Pd2Cu2Au3 (No. 12) was studied in DFT-r2SCAN, where its Pd 4d contribution to N(E_F) in states per eV per Pd atom equals 0.29, its Cu 3d contribution to N(E_F) in states per eV per Cu atom equals 0.098 and its Au 5d contribution to N(E_F) in states per eV per Au atom equals 0.086.
LaPtSi2 (Cmcm) was studied in DFT-r2SCAN, where its La 5d contribution to N(E_F) in states per eV per La atom equals 0.43, its La 4f contribution to N(E_F) in states per eV per La atom equals 0.085, its Pt 5d contribution to N(E_F) in states per eV per Pt atom equals 0.17 and its Si 3p contribution to N(E_F) in states per eV per Si atom equals 0.23.
Within r2SCAN+rVV10, SnSb11 (No. 156) is found to have a Sn 5s contribution to N(E_F) in states per eV per Sn atom of 0.071, a Sn 5p contribution to N(E_F) in states per eV per Sn atom of 0.25, a Sb 5s contribution to N(E_F) in states per eV per Sb atom of 0.036 and a Sb 5p contribution to N(E_F) in states per eV per Sb atom of 0.20.
Within DFT-r2SCAN, FeGa2Al6 (P-62m) is found to have a Fe 3d contribution to N(E_F) in states per eV per Fe atom of 0.41, a Ga 4s contribution to N(E_F) in states per eV per Ga atom of 0.020, a Ga 4p contribution to N(E_F) in states per eV per Ga atom of 0.16 and an Al 3p contribution to N(E_F) in states per eV per Al atom of 0.13.
Within DFT-r2SCAN, Sc6CuZn5 (Cmmm) is found to have a Sc 3d contribution to N(E_F) in states per eV per Sc atom of 1.10, a Cu 3d contribution to N(E_F) in states per eV per Cu atom of 0.16 and a Zn 3d contribution to N(E_F) in states per eV per Zn atom of 0.018.
Within DFT-r2SCAN, Nb3Ru3Pd2 (Pmmm) is found to have a Nb 4d contribution to N(E_F) in states per eV per Nb atom of 0.96, a Ru 4d contribution to N(E_F) in states per eV per Ru atom of 0.74 and a Pd 4d contribution to N(E_F) in states per eV per Pd atom of 0.26.
CaYNi2As2 (No. 164) was studied in DFT-r2SCAN, where its Ca 3d contribution to N(E_F) in states per eV per Ca atom equals 0.094, its Y 4d contribution to N(E_F) in states per eV per Y atom equals 0.20, its Ni 3d contribution to N(E_F) in states per eV per Ni atom equals 0.41, its As 4s contribution to N(E_F) in states per eV per As atom equals 0.009 and its As 4p contribution to N(E_F) in states per eV per As atom equals 0.21.
ScZr2Ru2 (No. 63) was studied in DFT-r2SCAN, where its Sc 3d contribution to N(E_F) in states per eV per Sc atom equals 0.29, its Zr 4d contribution to N(E_F) in states per eV per Zr atom equals 0.45 and its Ru 4d contribution to N(E_F) in states per eV per Ru atom equals 0.22.
Cs2YHg3F12 (R-3m) was studied in DFT-r2SCAN, where its Y 4d contribution to N(E_F) in states per eV per Y atom equals 0.004, its Hg 5d contribution to N(E_F) in states per eV per Hg atom equals 0.41 and its F 2p contribution to N(E_F) in states per eV per F atom equals 0.17.
Within DFT-r2SCAN, La2Mn12P7 (No. 174) is found to have a La 5d contribution to N(E_F) in states per eV per La atom of 0.51, a La 4f contribution to N(E_F) in states per eV per La atom of 0.11, a Mn 3d contribution to N(E_F) in states per eV per Mn atom of 0.68 and a P 3p contribution to N(E_F) in states per eV per P atom of 0.086.
UNpSbN2 (I4mm) was studied in DFT-r2SCAN, where its N 2p contribution to N(E_F) in states per eV per N atom equals 0.006.
Ti2MoIr (No. 225) was studied in DFT-r2SCAN, where its Ti 3d contribution to N(E_F) in states per eV per Ti atom equals 0.51, its Mo 4d contribution to N(E_F) in states per eV per Mo atom equals 1.53 and its Ir 5d contribution to N(E_F) in states per eV per Ir atom equals 0.70.
Within DFT-r2SCAN, SrPd2Zn9 (No. 141) is found to have a Sr 4d contribution to N(E_F) in states per eV per Sr atom of 1.06, a Pd 4d contribution to N(E_F) in states per eV per Pd atom of 0.24 and a Zn 3d contribution to N(E_F) in states per eV per Zn atom of 0.009.
BaLaAl (Cmcm) was studied in DFT-r2SCAN, where its Ba 5d contribution to N(E_F) in states per eV per Ba atom equals 0.90, its La 5d contribution to N(E_F) in states per eV per La atom equals 0.82, its La 4f contribution to N(E_F) in states per eV per La atom equals 0.067 and its Al 3p contribution to N(E_F) in states per eV per Al atom equals 0.37.
Ta14NbW (No. 65) was studied in DFT-r2SCAN, where its Ta 5d contribution to N(E_F) in states per eV per Ta atom equals 0.97, its Nb 4d contribution to N(E_F) in states per eV per Nb atom equals 1.03 and its W 5d contribution to N(E_F) in states per eV per W atom equals 0.66.
Within DFT-r2SCAN, Fe2N (No. 2) is found to have a Fe 3d contribution to N(E_F) in states per eV per Fe atom of 0.61 and a N 2p contribution to N(E_F) in states per eV per N atom of 0.096.
Within DFT-r2SCAN, PdPt2AuO6 (No. 65) is found to have a Pd 4d contribution to N(E_F) in states per eV per Pd atom of 0.30, a Pt 5d contribution to N(E_F) in states per eV per Pt atom of 0.072, an Au 5d contribution to N(E_F) in states per eV per Au atom of 0.33 and an O 2p contribution to N(E_F) in states per eV per O atom of 0.067.
Within DFT-r2SCAN, Hf4Zr2In3C3 (No. 15) is found to have a Hf 5d contribution to N(E_F) in states per eV per Hf atom of 0.37, a Zr 4d contribution to N(E_F) in states per eV per Zr atom of 0.39, an In 5s contribution to N(E_F) in states per eV per In atom of 0.029, an In 5p contribution to N(E_F) in states per eV per In atom of 0.11 and a C 2p contribution to N(E_F) in states per eV per C atom of 0.028.
Dy2NiAs2 (No. 194) was studied in DFT-r2SCAN, where its Dy 5d contribution to N(E_F) in states per eV per Dy atom equals 0.33, its Ni 3d contribution to N(E_F) in states per eV per Ni atom equals 0.25, its As 4s contribution to N(E_F) in states per eV per As atom equals 0.001 and its As 4p contribution to N(E_F) in states per eV per As atom equals 0.072.
TiPtCuGa (No. 216) was studied in DFT-r2SCAN, where its Ti 3d contribution to N(E_F) in states per eV per Ti atom equals 0.69, its Pt 5d contribution to N(E_F) in states per eV per Pt atom equals 0.15, its Cu 3d contribution to N(E_F) in states per eV per Cu atom equals 0.12, its Ga 4s contribution to N(E_F) in states per eV per Ga atom equals 0.007 and its Ga 4p contribution to N(E_F) in states per eV per Ga atom equals 0.14.
Pd3Se (Cmcm) was studied in DFT-r2SCAN, where its Pd 4d contribution to N(E_F) in states per eV per Pd atom equals 0.23 and its Se 4p contribution to N(E_F) in states per eV per Se atom equals 0.22.
Within DFT-r2SCAN, MgPtZn (No. 189) is found to have a Pt 5d contribution to N(E_F) in states per eV per Pt atom of 0.15 and a Zn 3d contribution to N(E_F) in states per eV per Zn atom of 0.009.
Ag15In4Sn (P4/mmm) was studied in DFT-r2SCAN, where its Ag 4d contribution to N(E_F) in states per eV per Ag atom equals 0.043, its In 5s contribution to N(E_F) in states per eV per In atom equals 0.097, its In 5p contribution to N(E_F) in states per eV per In atom equals 0.51, its Sn 5s contribution to N(E_F) in states per eV per Sn atom equals 0.086 and its Sn 5p contribution to N(E_F) in states per eV per Sn atom equals 0.59.
Within r2SCAN+rVV10, CaTiSe3 (No. 194) is found to have a Ca 3d contribution to N(E_F) in states per eV per Ca atom of 0.039, a Ti 3d contribution to N(E_F) in states per eV per Ti atom of 0.41 and a Se 4p contribution to N(E_F) in states per eV per Se atom of 0.34.
Within DFT-r2SCAN, Yb2Pd3AuSi4 (No. 115) is found to have an Yb 5d contribution to N(E_F) in states per eV per Yb atom of 0.47, an Yb 4f contribution to N(E_F) in states per eV per Yb atom of 1.25, a Pd 4d contribution to N(E_F) in states per eV per Pd atom of 0.30, an Au 5d contribution to N(E_F) in states per eV per Au atom of 0.13 and a Si 3p contribution to N(E_F) in states per eV per Si atom of 0.36.
Within DFT-r2SCAN, ZrFe6Ge6 (No. 191) is found to have a Zr 4d contribution to N(E_F) in states per eV per Zr atom of 0.57, a Fe 3d contribution to N(E_F) in states per eV per Fe atom of 0.21, a Ge 4s contribution to N(E_F) in states per eV per Ge atom of 0.012 and a Ge 4p contribution to N(E_F) in states per eV per Ge atom of 0.077.
Within DFT-r2SCAN, In6GaSn (No. 2) is found to have an In 5s contribution to N(E_F) in states per eV per In atom of 0.10, an In 5p contribution to N(E_F) in states per eV per In atom of 0.29, a Ga 4s contribution to N(E_F) in states per eV per Ga atom of 0.086, a Ga 4p contribution to N(E_F) in states per eV per Ga atom of 0.34, a Sn 5s contribution to N(E_F) in states per eV per Sn atom of 0.072 and a Sn 5p contribution to N(E_F) in states per eV per Sn atom of 0.43.
ErCdGa (No. 189) was studied in DFT-r2SCAN, where its Er 5d contribution to N(E_F) in states per eV per Er atom equals 0.24, its Cd 4d contribution to N(E_F) in states per eV per Cd atom equals 0.004, its Ga 4s contribution to N(E_F) in states per eV per Ga atom equals 0.002 and its Ga 4p contribution to N(E_F) in states per eV per Ga atom equals 0.073.
Within DFT-r2SCAN, Cr2ZrSe4 (No. 12) is found to have a Cr 3d contribution to N(E_F) in states per eV per Cr atom of 0.49, a Zr 4d contribution to N(E_F) in states per eV per Zr atom of 0.77 and a Se 4p contribution to N(E_F) in states per eV per Se atom of 0.14.
Within DFT-r2SCAN, SmNiZn (P-62m) is found to have a Sm 5d contribution to N(E_F) in states per eV per Sm atom of 0.89, a Ni 3d contribution to N(E_F) in states per eV per Ni atom of 0.44 and a Zn 3d contribution to N(E_F) in states per eV per Zn atom of 0.009.
Within DFT-r2SCAN, Mg3Pd3In2 (No. 71) is found to have a Pd 4d contribution to N(E_F) in states per eV per Pd atom of 0.16, an In 5s contribution to N(E_F) in states per eV per In atom of 0.11 and an In 5p contribution to N(E_F) in states per eV per In atom of 0.31.
ScCuZn4 (No. 51) was studied in DFT-r2SCAN, where its Sc 3d contribution to N(E_F) in states per eV per Sc atom equals 1.18, its Cu 3d contribution to N(E_F) in states per eV per Cu atom equals 0.073 and its Zn 3d contribution to N(E_F) in states per eV per Zn atom equals 0.009.